Formula & Symmetry & Case & Functional & Remark & Result \\
\hline
CeBi₂MnO₆ & R3, no. 146 & - & r2SCAN+U & - & atomic volume 15 Å³/atom \\
Ca₃Si₄ & Immm, no. 71 & - & r2SCAN & - & Ca 3d PDOS at EF (states/eV/Ca atom) 0.52; Si 3p PDOS at EF (states/eV/Si atom) 0.29 \\
CaAg2AlF8 & P2/m & - & r2SCAN & - & mean net atomic charge of Ag from Bader analysis 1.07 e; mean net atomic charge of Ca from Bader analysis 1.70 e; mean net atomic charge of Al from Bader analysis 2.64 e; mean net atomic charge of F from Bader analysis -0.81 e \\
ZrHfNbN₃ & P3m1, no. 156 & - & PBEsol & - & average DOS within approximately ±0.2 eV of the Fermi level 0.342 states/eV per atom; VRH shear modulus G 167.4 GPa; Young's modulus (Voigt–Reuss–Hill average) 421.6 GPa; C11 498.6 GPa; C12 158.4 GPa; C13 214.8 GPa \\
La₄Ga₂O₉ & P2₁/c, no. 14 & - & r2SCAN & - & formation energy relative to the convex hull 0.0 meV atom⁻¹; crystal binding energy relative to isolated atoms 6.35 eV atom⁻¹; crystallographic density Dx 5.68 g/cc \\
Ca2InRhO6 & P21/c & - & r2SCAN & - & RMS atomic displacement (Ca, a axis, 298 K) 0.085 Å; Ca rms displacement from equilibrium along b, ⟨u_b²⟩^(1/2), at 298 K 0.079 Å; rms thermal displacement of Ca atoms parallel to c at 298 K 0.088 Å; RMS atomic displacement (In, a axis, 298 K) 0.065 Å; In rms displacement from equilibrium along b, ⟨u_b²⟩^(1/2), at 298 K 0.065 Å; rms thermal displacement of In atoms parallel to c at 298 K 0.066 Å \\
K₄Ta₃NbO₁₂ & Im3̄m, no. 229 & - & r2SCAN+D3(BJ) & - & electron band mass 0.42 mₑ \\
F4̄3m GaAs(100) covered by F4̄3m BeTe(100), coincidence cell 2 & - & - & r2SCAN+rVV10 & - & minimum distance across the interface 2.25 Å \\
Rb₅SbO₅ & C2, no. 5 & - & r2SCAN & - & single-crystal elastic constant C11 64.2 GPa; single-crystal elastic constant C12 30.3 GPa; single-crystal elastic constant C13 10.3 GPa; single-crystal elastic constant C22 38.7 GPa; single-crystal elastic constant C23 20.0 GPa; single-crystal elastic constant C33 43.3 GPa \\
NpTe & Pm-3m & - & r2SCAN+rVV10 & - & L* 64; a* value 0.00; CIELAB b* (+ yellow, − blue) -1; CIELAB chroma C* 1 \\
fluorite-type BaF₂ & - & fluorine vacancy (VF), at the chemical potential limit most favorable to the defect & r2SCAN with HSE06 band edges & - & charge-state +1 formation energy (EF at the VB maximum) -6.43 eV; charge-state 0 formation energy (EF at the VB maximum) 0.46 eV; charge-state -1 formation energy (EF at the VB maximum) 8.81 eV \\
Sr₂AgGe₂ & C2/m, no. 12 & - & r2SCAN & - & G-modulus 28.4 GPa; Young's modulus E 69.5 GPa; ν 0.23; crystallographic density Dx 5.32 g/cc; K 39.4 GPa; A^U 0.59 \\
InAlS₃ & Cmc2₁, no. 36 & - & r2SCAN+rVV10 shifted to the HSE06 gap & - & direct optical absorption onset E_onset at 1 μm⁻¹ 3.22 eV; calculated absorption threshold measured from the band-gap energy 0.21 eV; direct optical absorption onset E_onset at 10 μm⁻¹ 3.73 eV; α at 589 nm (direct transitions only) 0.00 per μm; η_max of an ideal 0.5 μm thick solar cell (direct transitions only) 2.6 % \\
Cs₄UCl₇ & C2/m, no. 12 & - & r2SCAN+U & - & formation energy relative to the convex hull 52 meV atom⁻¹; crystallographic density Dx 3.51 g/cc \\
MgRhZn & I4mm, no. 107 & silver substituting for magnesium (AgMg), 1 out of 9 & PBEsol & doubtful & substitution energy E_sub 0.6 eV \\
WIr3 on AlSb(001) & - & - & r2SCAN with HSE06 band edges & this method failed its lab check & φBn 0.97 eV; φBp 0.60 eV \\
Al₂VO₄ & P4₁22, no. 91 & - & r2SCAN+U & - & maximum on-site magnetic moment 2.13 μB; μ0M 0.00 T; E(lowest non-FM order) − E(FM) -238 meV per magnetic atom \\
Li2DyTmSe4 & P2/m & - & r2SCAN & - & atomic volume 23 Å³/atom \\
MgO & Fm-3m & Ti on Mg's site & PBE0 & - & charge-state transition level (+2/+1) referenced to the VBM 3.45 eV; charge-state transition level (+1/0) referenced to the VBM 5.34 eV \\
CdZn4Se5 & I-4m2 & - & PET-MAD-S 1.6 (machine-learned potential) & - & lowest q = 0 optical phonon frequency ν_opt (minus sign if imaginary) 41.64 cm-1 \\
In₃Al₂P₂Sb₃ & R3m, no. 160 & - & SevenNet-0+D3(BJ) (machine-learned potential) & - & lowest q = 0 optical phonon frequency ν_opt (minus sign if imaginary) 17.04 cm-1 \\
AgCuSc₂S₄ & I4̄2m, no. 121 & - & HISS & - & electron band mass 1.16 mₑ \\
strontianite (SrCO3) & Pnma & at 300 K & r2SCAN & - & median free path of the heat carriers 13 nm; median vg (heat carriers) 2.7 km/s; τ_median of heat-conducting phonons 4.3 ps \\
C₁₄H₁₁ClN₄O₂S & P1̄, no. 2 & - & r2SCAN+rVV10 & - & mean net atomic charge of C from Bader analysis 0.22 e; mean net atomic charge of H from Bader analysis 0.19 e; mean net atomic charge of O from Bader analysis -1.39 e; mean net atomic charge of N from Bader analysis -1.32 e; mean net atomic charge of S from Bader analysis 3.12 e; mean net atomic charge of Cl from Bader analysis -0.23 e \\
double perovskite Sr₂ErMoO₆ & - & - & r2SCAN+U & - & net moment of the non-4f electrons 1 μB per formula unit; μ₀M (excl. 4f moments) 0.085 T \\
Cd₂ZnS₃ & Imm2, no. 44 & positive charge carriers (holes) & HSE06 with spin–orbit coupling & - & Seebeck coefficient at 600 K and a carrier concentration of 1e+18 cm⁻³ 666 uV/K; Seebeck coefficient at 600 K and a carrier concentration of 1e+19 cm⁻³ 469 uV/K; Seebeck coefficient at 600 K and a carrier concentration of 1e+20 cm⁻³ 281 uV/K; Seebeck coefficient at 600 K and a carrier concentration of 1e+21 cm⁻³ 122 uV/K \\
ScRhGa & Pnma, no. 62 & - & r2SCAN & - & number of electrons in occupied 3d states per Sc atom 1.7; band center ε_3d − EF of occupied Sc states -1.95 eV; number of electrons in occupied 4d states per Rh atom 8.4; band center ε_4d − EF of occupied Rh states -2.62 eV; number of electrons in occupied 4s states per Ga atom 1.2; band center ε_4s − EF of occupied Ga states -6.90 eV \\
BeMnO₂ & P3₁21, no. 152 & - & r2SCAN+U & - & magnetization M 0.0 Bohr magnetons per atom \\
Al₈CoPtNi₂ & C2/m, no. 12 & - & r2SCAN-L & doubtful: the cell and its end members may not have kept one structure & alloy formation enthalpy from the Cmmm parent compounds Al₄PtNi and Al₄CoNi 29.41 meV atom⁻¹ \\
Re(0001)/ScPO₄(100) interface & - & - & r2SCAN+rVV10 & this method failed a lab check: a work of adhesion's change between two substrates & work of separation 0.86 J/m²; work of adhesion Wad (at most 2γ_metal) 0.86 J/m²; contact angle θ 137 degrees \\
GaSF & - & isolated sheet & r2SCAN & doubtful & conduction band minimum below the vacuum level 3.3 eV \\
Sr₃SeTe₂ & P3̄m1, no. 164 & - & PBEsol & - & C13 27.44 GPa; C33 60.89 GPa; C44 32.45 GPa; ν (Hill average) 0.243; longitudinal wave velocity of the polycrystalline aggregate 3.796 km/s; polycrystalline transverse sound velocity 2.212 km/s \\